DFT results

| Crystal | Symmetry | Method | Remark | Result |
|---|---|---|---|---|
| CoIr4 | No. 166 | r²SCAN | - | cell volume (hexagonal axes) 204.9 Å³; number of atoms in the cell 15 |
| AlCl3 | Pm-3m | r²SCAN | - | conventional cell volume 100.2 Å³; number of formula units Z 1 |
| Al4Rh | No. 166 | AM05 | - | cell volume (hexagonal axes) 228.5 Å³; number of atoms in the cell 15 |
| eta-Sn4Au | No. 68 | MACE-MPA-0 (machine-learned potential) | - | unit cell volume 524.1 Å³; number of atoms in the cell 20 |
| GaS2 | No. 46 | r²SCAN+rVV10 | - | cell volume V (48 atoms) 1082 Å³; volume per atom 22.55 Å³ |
| Mo3NbTaW | No. 35 | HSE06 | - | volume of the unit cell 194.3 Å³; number of formula units Z 2 |
| Sn5CdSe6 | No. 35 | rev-vdW-DF2 | - | unit cell volume (Z = 2) 660.0 Å³; volume per atom 27.50 Å³ |
| RuRh3Au4 | C222 | r²SCAN | - | volume of the unit cell (Z = 2) 248.0 Å³ |
| Pb2Ag5O6 | No. 12 | r²SCAN | - | conventional cell volume (26 atoms) 409.0 Å³ |
| CdSb | Pbca | r²SCAN | - | conventional cell volume 471.0 Å³; number of formula units Z 8 |
| ZnGeO3 | No. 12 | MACE-MPA-0 (machine-learned potential) | - | conventional cell volume (Z = 4) 220.5 Å³; volume per atom 11.03 Å³ |
| Sc4V23FeGe24 | C2 | PBEsol | - | unit cell volume (Z = 2) 1520 Å³ |
| Al3Co2NbTi2 | No. 25 | PET-OMat-S (machine-learned potential) | - | volume of the conventional unit cell (Z = 1) 117.1 Å³ |
| cubic perovskite PbCsCl3 | - | RPBE | - | unit cell volume (Z = 1) 200.4 Å³; volume per atom 40.08 Å³ |
| Bi2Mg2Sr | No. 164 | PET-OMAD-S (machine-learned potential) | - | cell volume 156.6 Å³; number of atoms in the cell 5 |
| AlAu2Cd | No. 123 | r²SCAN | - | unit cell volume 70.65 Å³; number of atoms in the cell 4 |
| Pt2Co | No. 71 | PBEsol | - | unit cell volume (6 atoms) 82.46 Å³ |
| AlNi | No. 166 | EAM (force field) | doubtful: it relaxed to a cell whose proportions differ from the given one's by over 8% | unit cell volume (hexagonal axes, Z = 6) 164.2 Å³ |
| Zn2Pb3S5 | No. 160 | r²SCAN+rVV10 | - | cell volume (hexagonal axes, Z = 3) 724.9 Å³ |
| Th2GeN2Se2 | No. 166 | r²SCAN | - | volume of the conventional unit cell (hexagonal axes) 442.9 Å³; number of atoms in the cell 21 |
| InAgS2 | No. 141 | r²SCAN | - | unit cell volume 321.6 Å³; number of formula units Z 4; volume per atom 20.10 Å³ |
| Ir4FeSi2 | No. 166 | PBEsol | - | conventional cell volume (hexagonal axes) 288.9 Å³; number of atoms in the cell 21; volume per atom 13.76 Å³ |
| RbCr(C2O4)2·2H2O | No. 12 | r²SCAN | - | unit cell volume (Z = 2) 489.6 Å³ |
| InK4Cl5 | No. 12 | r²SCAN+rVV10 | - | conventional cell volume (Z = 2) 612.0 Å³ |